Calculated properties

filled skutterudite LaRu4As12 [Im-3] / DFT (r2SCAN) / rms atomic displacement of lanthanum per Cartesian direction at 298 K 0.105 Å / rms atomic displacement of ruthenium per Cartesian direction at 298 K 0.056 Å / rms atomic displacement of arsenic per Cartesian direction at 298 K 0.065 Å
Ba2 Mg2 P3 [C2/m] / r2SCAN+rVV10 / rms atomic displacement of barium per Cartesian direction at 298 K 0.097 Å / rms atomic displacement of magnesium per Cartesian direction at 298 K 0.099 Å / rms atomic displacement of phosphorus per Cartesian direction at 298 K 0.092 Å
Ba4 O10 Pt1 Ti2 [Cmce] / DFT (r2SCAN) / rms atomic displacement of barium per Cartesian direction at 298 K 0.089 Å / rms atomic displacement of platinum per Cartesian direction at 298 K 0.063 Å / rms atomic displacement of titanium per Cartesian direction at 298 K 0.068 Å / rms atomic displacement of oxygen per Cartesian direction at 298 K 0.097 Å
Hg2Sb2O7 (mercury pyroantimonate) [Fd-3m] / DFT (r2SCAN) / rms atomic displacement of mercury per Cartesian direction at 298 K 0.084 Å / rms atomic displacement of antimony per Cartesian direction at 298 K 0.052 Å / rms atomic displacement of oxygen per Cartesian direction at 298 K 0.081 Å
Zn3Mo2O9 [P21/m] / DFT (r2SCAN) / rms atomic displacement of zinc per Cartesian direction at 298 K 0.104 Å / rms atomic displacement of molybdenum per Cartesian direction at 298 K 0.088 Å / rms atomic displacement of oxygen per Cartesian direction at 298 K 0.130 Å
Cr1 Se4 Ti1 V1 [Cm] / DFT (r2SCAN) / rms atomic displacement of chromium per Cartesian direction at 298 K 0.079 Å / rms atomic displacement of titanium per Cartesian direction at 298 K 0.089 Å / rms atomic displacement of vanadium per Cartesian direction at 298 K 0.080 Å / rms atomic displacement of selenium per Cartesian direction at 298 K 0.079 Å
Ca6ZrO8 [Fm-3m] / DFT (r2SCAN) / rms atomic displacement of calcium per Cartesian direction at 298 K 0.076 Å / rms atomic displacement of zirconium per Cartesian direction at 298 K 0.058 Å / rms atomic displacement of oxygen per Cartesian direction at 298 K 0.076 Å
K5AuO2I2 [Pbam] / r2SCAN+rVV10 / rms atomic displacement of potassium per Cartesian direction at 298 K 0.137 Å / rms atomic displacement of gold per Cartesian direction at 298 K 0.104 Å / rms atomic displacement of oxygen per Cartesian direction at 298 K 0.119 Å / rms atomic displacement of iodine per Cartesian direction at 298 K 0.134 Å
BaCu2Ga [R-3m] / DFT (r2SCAN) / rms atomic displacement of barium per Cartesian direction at 298 K 0.131 Å / rms atomic displacement of copper per Cartesian direction at 298 K 0.107 Å / rms atomic displacement of gallium per Cartesian direction at 298 K 0.122 Å
Mg3Ta2Al18 [Fd-3m] / DFT (r2SCAN) / rms atomic displacement of magnesium per Cartesian direction at 298 K 0.119 Å / rms atomic displacement of tantalum per Cartesian direction at 298 K 0.054 Å / rms atomic displacement of aluminum per Cartesian direction at 298 K 0.091 Å
Ba2CaIn2As4 [C2/m] / r2SCAN+rVV10 / rms atomic displacement of barium per Cartesian direction at 298 K 0.113 Å / rms atomic displacement of calcium per Cartesian direction at 298 K 0.111 Å / rms atomic displacement of indium per Cartesian direction at 298 K 0.107 Å / rms atomic displacement of arsenic per Cartesian direction at 298 K 0.104 Å
ordered Cs2Te0.5Se0.5 [P4/mmm] / r2SCAN+rVV10 / rms atomic displacement of cesium per Cartesian direction at 298 K 0.192 Å / rms atomic displacement of tellurium per Cartesian direction at 298 K 0.182 Å / rms atomic displacement of selenium per Cartesian direction at 298 K 0.179 Å
YbCl2 (ytterbium(II) chloride) [Pbca] / DFT (r2SCAN) / rms atomic displacement of ytterbium per Cartesian direction at 298 K 0.112 Å / rms atomic displacement of chlorine per Cartesian direction at 298 K 0.125 Å
Cu1 Gd2 Rb1 S4 [Cmcm] / DFT (r2SCAN) / rms atomic displacement of rubidium per Cartesian direction at 298 K 0.120 Å / rms atomic displacement of gadolinium per Cartesian direction at 298 K 0.085 Å / rms atomic displacement of copper per Cartesian direction at 298 K 0.111 Å / rms atomic displacement of sulfur per Cartesian direction at 298 K 0.093 Å
NdPO4 [P6222] / DFT (r2SCAN) / rms atomic displacement of neodymium per Cartesian direction at 298 K 0.074 Å / rms atomic displacement of phosphorus per Cartesian direction at 298 K 0.077 Å / rms atomic displacement of oxygen per Cartesian direction at 298 K 0.100 Å
In1 Mo3 Se3 [P63/m] / DFT (r2SCAN) / rms atomic displacement of indium per Cartesian direction at 298 K 0.242 Å / rms atomic displacement of molybdenum per Cartesian direction at 298 K 0.082 Å / rms atomic displacement of selenium per Cartesian direction at 298 K 0.105 Å
Sn1 Sr2 [Pnma] / DFT (r2SCAN) / rms atomic displacement of strontium per Cartesian direction at 298 K 0.132 Å / rms atomic displacement of tin per Cartesian direction at 298 K 0.121 Å
LaCrGe3 [P63/mmc] / DFT (r2SCAN) / rms atomic displacement of lanthanum per Cartesian direction at 298 K 0.084 Å / rms atomic displacement of chromium per Cartesian direction at 298 K 0.080 Å / rms atomic displacement of germanium per Cartesian direction at 298 K 0.082 Å
Cu2MgSnSe4 [I-4] / DFT (r2SCAN) / rms atomic displacement of copper per Cartesian direction at 298 K 0.139 Å / rms atomic displacement of magnesium per Cartesian direction at 298 K 0.121 Å / rms atomic displacement of tin per Cartesian direction at 298 K 0.102 Å / rms atomic displacement of selenium per Cartesian direction at 298 K 0.107 Å
Ba1 P10 [Cmc21] / DFT (r2SCAN) / rms atomic displacement of barium per Cartesian direction at 298 K 0.140 Å / rms atomic displacement of phosphorus per Cartesian direction at 298 K 0.109 Å
Ca1 O6 Sc2 Ti1 [R3] / DFT (r2SCAN) / rms atomic displacement of calcium per Cartesian direction at 298 K 0.082 Å / rms atomic displacement of scandium per Cartesian direction at 298 K 0.068 Å / rms atomic displacement of titanium per Cartesian direction at 298 K 0.065 Å / rms atomic displacement of oxygen per Cartesian direction at 298 K 0.077 Å
B2 Cr1 Ir5 Sc2 [P4/mbm] / DFT (r2SCAN) / rms atomic displacement of scandium per Cartesian direction at 298 K 0.068 Å / rms atomic displacement of chromium per Cartesian direction at 298 K 0.060 Å / rms atomic displacement of iridium per Cartesian direction at 298 K 0.057 Å / rms atomic displacement of boron per Cartesian direction at 298 K 0.072 Å
N2 Zr3 [Immm] / DFT (r2SCAN) / rms atomic displacement of zirconium per Cartesian direction at 298 K 0.059 Å / rms atomic displacement of nitrogen per Cartesian direction at 298 K 0.065 Å
Ba1 Cl1 N3 [P21/m] / DFT (r2SCAN) / rms atomic displacement of barium per Cartesian direction at 298 K 0.105 Å / rms atomic displacement of nitrogen per Cartesian direction at 298 K 0.127 Å / rms atomic displacement of chlorine per Cartesian direction at 298 K 0.121 Å
Nd2 Rh1 Si3 [P6/mmm] / DFT (r2SCAN) / rms atomic displacement of neodymium per Cartesian direction at 298 K 0.076 Å / rms atomic displacement of rhodium per Cartesian direction at 298 K 0.077 Å / rms atomic displacement of silicon per Cartesian direction at 298 K 0.077 Å
Sr2CuO2Cl2 (strontium copper oxychloride) [I4/mmm] / DFT (r2SCAN) / rms atomic displacement of strontium per Cartesian direction at 298 K 0.086 Å / rms atomic displacement of copper per Cartesian direction at 298 K 0.075 Å / rms atomic displacement of oxygen per Cartesian direction at 298 K 0.089 Å / rms atomic displacement of chlorine per Cartesian direction at 298 K 0.104 Å
Se1 Zr2 [Pnnm] / DFT (r2SCAN) / rms atomic displacement of zirconium per Cartesian direction at 298 K 0.069 Å / rms atomic displacement of selenium per Cartesian direction at 298 K 0.070 Å
K3Lu(PO4)2 (potassium lutetium double phosphate) [P21/m] / DFT (r2SCAN) / rms atomic displacement of potassium per Cartesian direction at 298 K 0.125 Å / rms atomic displacement of lutetium per Cartesian direction at 298 K 0.076 Å / rms atomic displacement of phosphorus per Cartesian direction at 298 K 0.076 Å / rms atomic displacement of oxygen per Cartesian direction at 298 K 0.114 Å
fluorite-type mercuric fluoride / DFT (r2SCAN) / rms atomic displacement of mercury per Cartesian direction at 298 K 0.099 Å / rms atomic displacement of fluorine per Cartesian direction at 298 K 0.137 Å
Be1 Ca2 Ge2 O7 [P-421m] / DFT (r2SCAN) / rms atomic displacement of calcium per Cartesian direction at 298 K 0.108 Å / rms atomic displacement of beryllium per Cartesian direction at 298 K 0.094 Å / rms atomic displacement of germanium per Cartesian direction at 298 K 0.077 Å
monoclinic lanthanum disulfide / DFT (r2SCAN) / rms atomic displacement of lanthanum per Cartesian direction at 298 K 0.083 Å / rms atomic displacement of sulfur per Cartesian direction at 298 K 0.092 Å
Ag1 O6 Sb1 Sr2 [P21/c] / DFT (r2SCAN) / rms atomic displacement of silver per Cartesian direction at 298 K 0.072 Å / rms atomic displacement of strontium per Cartesian direction at 298 K 0.092 Å / rms atomic displacement of antimony per Cartesian direction at 298 K 0.067 Å / rms atomic displacement of oxygen per Cartesian direction at 298 K 0.096 Å